DFT results

Within r2SCAN+rVV10, fcc Pd(100) deposited on tetragonal WO₃(001) is found to have a shortest interfacial contact distance of 2.11 Å and an interface dipole Δ of -1.30 eV. R-3m Sb(0001) on Fd-3m La2Zr2O7(110) was studied in r2SCAN+rVV10, where its shortest interfacial contact distance equals 3.18 Å and its interface dipole Δ equals 0.14 eV. pyrochlore Bi₂Ru₂O₇(100) deposited on tetragonal TaP(001) was studied in r2SCAN+rVV10, where its shortest interfacial contact distance equals 1.87 Å. Within r2SCAN+rVV10, hexagonal SrPd₅(101̄0) deposited on monoclinic La₂Si₂O₇(001) is found to have a shortest interfacial contact distance of 2.29 Å and an interface dipole Δ of 0.117 eV.